First-principles data

amorphous Sb18Si7Te70Se5; r2SCAN with HSE06's shift (remark: a learned potential made the glass); refractive index n at λ = 1550 nm: 4.588
Ga$_{3}$Al$_{2}$N$_{3}$P$_{2}$ in R3m; LDA (remark: doubtful: it includes the strain energy of another functional's geometry); heat of formation: -0.61 eV/atom